{"formula": "PrRu2Si2", "sg": "I4/mmm", "xc": "DFT-r2SCAN", "abs. cross section per particle volume (small sphere in water, 400–700 nm) [μm²/μm³]": 18, "abs. cross section per particle volume (small sphere in water, 700–1350 nm) [μm²/μm³]": 8.2}
{"formula": "Sr₂MgPt₄As₃", "sg": "P4̄m2", "xc": "DFT-r2SCAN", "abs. cross section per particle volume (small sphere in water, 400–700 nm) [μm²/μm³]": 21, "abs. cross section per particle volume (small sphere in water, 700–1350 nm) [μm²/μm³]": 8.7}
{"formula": "BiInSe2", "sg": "C2/m", "xc": "r2SCAN+rVV10", "abs. cross section per particle volume (small sphere in water, 400–700 nm) [μm²/μm³]": 7.6, "abs. cross section per particle volume (small sphere in water, 700–1350 nm) [μm²/μm³]": 1.8}
{"formula": "LiNb2B6", "sg": "P6/mmm", "xc": "DFT-r2SCAN", "abs. cross section per particle volume (small sphere in water, 400–700 nm) [μm²/μm³]": 15, "abs. cross section per particle volume (small sphere in water, 700–1350 nm) [μm²/μm³]": 4.9}
{"formula": "Mg₂GaGe", "sg": "P2₁/m", "xc": "DFT-r2SCAN", "abs. cross section per particle volume (small sphere in water, 400–700 nm) [μm²/μm³]": 6.3, "abs. cross section per particle volume (small sphere in water, 700–1350 nm) [μm²/μm³]": 6.3}
{"formula": "TmNiC₂", "sg": "Amm2", "xc": "DFT-r2SCAN", "abs. cross section per particle volume (small sphere in water, 400–700 nm) [μm²/μm³]": 16, "abs. cross section per particle volume (small sphere in water, 700–1350 nm) [μm²/μm³]": 7.4}
{"formula": "Sc₃CF₃", "sg": "R3̄", "xc": "r2SCAN+rVV10", "abs. cross section per particle volume (small sphere in water, 400–700 nm) [μm²/μm³]": 18, "abs. cross section per particle volume (small sphere in water, 700–1350 nm) [μm²/μm³]": 10}
{"formula": "YCu₅Al₇", "sg": "Imm2", "xc": "DFT-r2SCAN", "abs. cross section per particle volume (small sphere in water, 400–700 nm) [μm²/μm³]": 9.8, "abs. cross section per particle volume (small sphere in water, 700–1350 nm) [μm²/μm³]": 4.3}
{"formula": "TaPtGa", "sg": "P63/mmc", "xc": "DFT-r2SCAN", "abs. cross section per particle volume (small sphere in water, 400–700 nm) [μm²/μm³]": 13, "abs. cross section per particle volume (small sphere in water, 700–1350 nm) [μm²/μm³]": 4.3}
{"formula": "Y₃HfIr₄", "sg": "P4/mmm", "xc": "DFT-r2SCAN", "abs. cross section per particle volume (small sphere in water, 400–700 nm) [μm²/μm³]": 21, "abs. cross section per particle volume (small sphere in water, 700–1350 nm) [μm²/μm³]": 5.1}
{"formula": "HfCu₆Zn₅", "sg": "Cmmm", "xc": "DFT-r2SCAN", "abs. cross section per particle volume (small sphere in water, 400–700 nm) [μm²/μm³]": 13, "abs. cross section per particle volume (small sphere in water, 700–1350 nm) [μm²/μm³]": 4.1}
{"formula": "Ti₃PN", "sg": "Cmcm", "xc": "DFT-r2SCAN", "abs. cross section per particle volume (small sphere in water, 400–700 nm) [μm²/μm³]": 17, "abs. cross section per particle volume (small sphere in water, 700–1350 nm) [μm²/μm³]": 4.5}
{"formula": "Pt₅AgGe", "sg": "P4/mmm", "xc": "DFT-r2SCAN", "abs. cross section per particle volume (small sphere in water, 400–700 nm) [μm²/μm³]": 17, "abs. cross section per particle volume (small sphere in water, 700–1350 nm) [μm²/μm³]": 3.9}
{"formula": "Ba₂Pt", "sg": "P4₂/mnm", "xc": "DFT-r2SCAN", "abs. cross section per particle volume (small sphere in water, 400–700 nm) [μm²/μm³]": 30, "abs. cross section per particle volume (small sphere in water, 700–1350 nm) [μm²/μm³]": 7.4}
{"formula": "YAu₆Ga₂", "sg": "C2/m", "xc": "DFT-r2SCAN", "abs. cross section per particle volume (small sphere in water, 400–700 nm) [μm²/μm³]": 18, "abs. cross section per particle volume (small sphere in water, 700–1350 nm) [μm²/μm³]": 3.6}
{"formula": "VAlB₄", "sg": "Immm", "xc": "DFT-r2SCAN", "abs. cross section per particle volume (small sphere in water, 400–700 nm) [μm²/μm³]": 14, "abs. cross section per particle volume (small sphere in water, 700–1350 nm) [μm²/μm³]": 5.7}
{"formula": "MgZrCuAu", "sg": "F4̄3m", "xc": "DFT-r2SCAN", "abs. cross section per particle volume (small sphere in water, 400–700 nm) [μm²/μm³]": 22, "abs. cross section per particle volume (small sphere in water, 700–1350 nm) [μm²/μm³]": 6.2}
{"formula": "Sc₄RhPd₂", "sg": "Cmmm", "xc": "DFT-r2SCAN", "abs. cross section per particle volume (small sphere in water, 400–700 nm) [μm²/μm³]": 24, "abs. cross section per particle volume (small sphere in water, 700–1350 nm) [μm²/μm³]": 6.1}
{"formula": "Sc₄PdCu₂Al", "sg": "R3̄m", "xc": "DFT-r2SCAN", "abs. cross section per particle volume (small sphere in water, 400–700 nm) [μm²/μm³]": 22, "abs. cross section per particle volume (small sphere in water, 700–1350 nm) [μm²/μm³]": 8.2}
{"formula": "PtCu2Zn8", "sg": "Imm2", "xc": "DFT-r2SCAN", "abs. cross section per particle volume (small sphere in water, 400–700 nm) [μm²/μm³]": 14, "abs. cross section per particle volume (small sphere in water, 700–1350 nm) [μm²/μm³]": 3.2}
{"formula": "La₅Pd₅Cu₂", "sg": "C2/m", "xc": "DFT-r2SCAN", "abs. cross section per particle volume (small sphere in water, 400–700 nm) [μm²/μm³]": 19, "abs. cross section per particle volume (small sphere in water, 700–1350 nm) [μm²/μm³]": 6.7}
{"formula": "Y₆Si₂AsS₃", "sg": "C2/m", "xc": "DFT-r2SCAN", "abs. cross section per particle volume (small sphere in water, 400–700 nm) [μm²/μm³]": 16, "abs. cross section per particle volume (small sphere in water, 700–1350 nm) [μm²/μm³]": 7.2}
{"formula": "Ti₄Mn₅Al", "sg": "P4/mmm", "xc": "DFT-r2SCAN", "abs. cross section per particle volume (small sphere in water, 400–700 nm) [μm²/μm³]": 13, "abs. cross section per particle volume (small sphere in water, 700–1350 nm) [μm²/μm³]": 6.4}
{"formula": "Y2Cu5Zn5", "sg": "Pmmm", "xc": "DFT-r2SCAN", "abs. cross section per particle volume (small sphere in water, 400–700 nm) [μm²/μm³]": 31, "abs. cross section per particle volume (small sphere in water, 700–1350 nm) [μm²/μm³]": 3.4}
{"formula": "Mo₃Ru", "sg": "Pm3̄n", "xc": "DFT-r2SCAN", "abs. cross section per particle volume (small sphere in water, 400–700 nm) [μm²/μm³]": 8.3, "abs. cross section per particle volume (small sphere in water, 700–1350 nm) [μm²/μm³]": 2.6}
{"formula": "SrPd₂AlSn", "sg": "P4/nmm", "xc": "DFT-r2SCAN", "abs. cross section per particle volume (small sphere in water, 400–700 nm) [μm²/μm³]": 36, "abs. cross section per particle volume (small sphere in water, 700–1350 nm) [μm²/μm³]": 4.8}
{"formula": "Ni3PtSi2", "sg": "P4mm", "xc": "DFT-r2SCAN", "abs. cross section per particle volume (small sphere in water, 400–700 nm) [μm²/μm³]": 14, "abs. cross section per particle volume (small sphere in water, 700–1350 nm) [μm²/μm³]": 5.0}
{"formula": "Zn₅In", "sg": "C2/m", "xc": "DFT-r2SCAN", "abs. cross section per particle volume (small sphere in water, 400–700 nm) [μm²/μm³]": 6.7, "abs. cross section per particle volume (small sphere in water, 700–1350 nm) [μm²/μm³]": 2.4}
{"formula": "Hf₆Ga₂Al", "sg": "P6̄2m", "xc": "DFT-r2SCAN", "abs. cross section per particle volume (small sphere in water, 400–700 nm) [μm²/μm³]": 18, "abs. cross section per particle volume (small sphere in water, 700–1350 nm) [μm²/μm³]": 5.8}
{"formula": "AuSb3S", "sg": "P21/m", "xc": "r2SCAN+rVV10", "abs. cross section per particle volume (small sphere in water, 400–700 nm) [μm²/μm³]": 10, "abs. cross section per particle volume (small sphere in water, 700–1350 nm) [μm²/μm³]": 2.6}
{"formula": "ScRhAu", "sg": "P6₃/mmc", "xc": "DFT-r2SCAN", "abs. cross section per particle volume (small sphere in water, 400–700 nm) [μm²/μm³]": 12, "abs. cross section per particle volume (small sphere in water, 700–1350 nm) [μm²/μm³]": 5.8}
{"formula": "Mg₃Ga₈", "sg": "C2/m", "xc": "DFT-r2SCAN", "abs. cross section per particle volume (small sphere in water, 400–700 nm) [μm²/μm³]": 5.3, "abs. cross section per particle volume (small sphere in water, 700–1350 nm) [μm²/μm³]": 1.7}